We ran r2SCAN+rVV10 on the Cu (100) (Fm-3m)/CaSO4 (010) (Cmcm) interface (remark: this method failed a lab check: work of separation) and found that its work of separation is 0.40 J/m².

When the Ni3Sn4 (100) (C2/m)/AlInN2 (100) (Pmc21) [wurtzite (11-20)] interface is calculated with r2SCAN+rVV10 (remark: this method failed a lab check: work of separation), the work of separation is 2.08 J/m².